Dy1 Rb2 S4 Tb1 [P2/m, #10] was studied in r2SCAN+rVV10, where its volume of the conventional unit cell equals 216.0 Å³ and its number of formula units Z equals 1.
Within revTPSS, Al1 Cu1 Ga4 W2 [P$\bar{4}$m2, #115] is found to have a volume of the conventional unit cell of 114.1 Å³ and a number of atoms in the cell of 8.
Ca3 Mg8 Na1 P7 S1 [P3m1, #156] was studied in HSE06, where its volume of the conventional unit cell (20 atoms) equals 434.0 Å³.
Ba2 Cu1 Ir3 Sb4 [P$\bar{4}$m2, #115] was studied in r2SCAN, where its volume of the conventional unit cell (10 atoms) equals 233.2 Å³.